r2SCAN+rVV10 gives Rb2Li2HgCdS4 (P-4m2) a net magnetic moment of 0.00 μB/formula unit.

LDA predicts that Mn3Pt (Pm-3m) (remark: not the ground state) has a net magnetic moment of 1.72 μB/formula unit.

r²SCAN predicts that Ti3PdZn2 (Pmmm) has a net magnetic moment of 0.00 μB/formula unit.

r²SCAN predicts that Zr2Ge (P-62m) has a total magnetization per formula unit of 0.00 μ_B.

r²SCAN gives Na5Mn2Ni5O12 (C2) (remark: another spin order may be lower) a total magnetization per formula unit of 15.00 μ_B.

PBEsol gives CaScS2 (R-3m) a total magnetization per formula unit of 0.00 μ_B.

PBE gives monoclinic TaNi3 a magnetic moment per formula unit of 0.00 μB.

r²SCAN predicts that NaLi4CrO4 (Pmmn) (remark: another spin order may be lower) has a magnetic moment of 3.0 μB per formula unit.

HSE12s predicts that MnAu2Sn (Fm-3m) has a total spin moment of 4.51 μB per formula unit.

r2SCAN+rVV10 predicts that MnNi2Bi (Fm-3m) has a magnetic moment of 4.50 μB per formula unit.

WC gives ZrMnO4 (P21/c) a magnetic moment per formula unit of 0.00 μB.

r²SCAN predicts that MnBeB3 (Cm) has a total spin moment per formula unit of 0.00 μB.

r²SCAN predicts that NaLi2BrCl2 (Cmc21) has a magnetic moment per formula unit of 0.00 μB.

r2SCAN+rVV10 gives KAcPo2 (I41/amd) a net magnetic moment of 0.00 μB/formula unit.

r2SCAN+rVV10 predicts that Rb2NaScCl6 (Fm-3m) has a total spin moment of 0.00 μB per formula unit.

PBEsol gives Mn3Co2IrGe6 (Cmmm) (remark: another spin order may be lower) a magnetic moment of 5.28 μB per formula unit.

PBEsol gives Co3PtPdNi (Pmm2) (remark: another spin order may be lower) a magnetic moment of 6.85 μB/formula unit.

r²SCAN predicts that YBeAl (P-6m2) has a total spin moment of 0.00 μB/formula unit.

PBEsol+SOC gives V2MnRu2Ir (I4/mmm) (remark: not the ground state) a total magnetic moment per formula unit of 4.84 μB.

r2SCAN+U predicts that Na2FeTeO6 (R3) has a magnetic moment of 2.0 μB/formula unit.

r2SCAN+rVV10 predicts that Na2AgCl3 (I4/mmm) has a magnetic moment of 0.00 μB per formula unit.

r2SCAN+rVV10 predicts that Ti3ON (Imm2) has a net moment per formula unit of 0.00 μB.

r2SCAN+rVV10 gives Cd6ZnSb2Te4 (C2/c) a net magnetic moment of 0.00 μB per formula unit.

r²SCAN gives CaAuIn (Pnma) a total magnetic moment per formula unit of 0.00 μB.